formula, symmetry, method, result
tetragonal Ga8NiLa2, "P4/mmm, no. 123", r²SCAN, ħω_p 4.49 eV; Fermi velocity vF (rms) 6.15 ×10⁵ m/s; ρλ 16.3 ×10⁻¹⁶ Ω m²; minimum plasma energy ħω_p 3.07 eV; max. plasma freq. 5.06 eV; best-axis ρλ 13.1 ×10⁻¹⁶ Ω m²
CoPt(101) (P4/mmm)/La2SiO5(010) (P2_1/c), -, r2SCAN+rVV10, shortest nearest-neighbour distance across the interface 1.95 angstrom; dipole-induced potential shift at the interface 1.46 eV
triclinic Ti3Ba3O8, "P-1, no. 2", r2SCAN+U shifted to the HSE06 gap, computed energy difference ΔE (absorption onset minus band gap) 0.52 eV; optical absorption edge at 10 μm⁻¹ (direct transitions only) 1.41 eV; direct-transition absorption coefficient α(589 nm) 17 per μm; photovoltaic efficiency limit of a 0.5 μm film from direct optical transitions 16.2 %
orthorhombic CdCeRbS3, "Cmcm, no. 63", HSE06, computed minimum direct energy gap 3.38 eV